DFT results

compound; space group; case; method; remark; result
Mg4Sb2O9; P-3c1; Cl on O's site, site 12g at 0.03 0.35 0.91, in the growth that favours it most; r2SCAN with HSE06 band edges; further charges may be stable; "defect formation energy ΔHD,q (q = +1, EF = EV) -0.59 eV; defect formation energy ΔHD,q (q = -1, EF = EV) 8.37 eV"
antiperovskite Mg₃BiN; -; lithium-on-magnesium substitution, defect formation energy minimized over growth conditions; r2SCAN with HSE06 band edges; -; "defect formation energy ΔHD,q (q = 0, EF = EV) 1.17 eV; defect formation energy ΔHD,q (q = -1, EF = EV) 1.18 eV"
monoclinic Ag₂Al₂Te₃Se; C2, No. 5; fluorine-on-selenium substitution, defect formation energy minimized over growth conditions; r2SCAN+rVV10 with HSE06 band edges; -; "defect formation energy ΔHD,q (q = +1, EF = EV) 1.18 eV; defect formation energy ΔHD,q (q = 0, EF = EV) 2.65 eV; defect formation energy ΔHD,q (q = -1, EF = EV) 3.20 eV"
Cu2ZnSnSeS3; P1; Mg on Cu's site, site 1a at 0.21 0.74 0.47, in the growth that favours it most; r2SCAN with HSE06 band edges; -; "defect formation energy ΔHD,q (q = +1, EF = EV) 0.01 eV; defect formation energy ΔHD,q (q = 0, EF = EV) 1.15 eV"